Simulation summary

| Formula | Symmetry | Theory | Result |
|---|---|---|---|
| tetragonal NaInTe2 | I4/mcm | r2SCANh | volume of the unit cell 508.0 Å³; number of atoms in the cell 16 |
| trigonal Li3CeSb2 | P-3m1 | PBEsol | volume of the unit cell (Z = 1) 129.1 Å³ |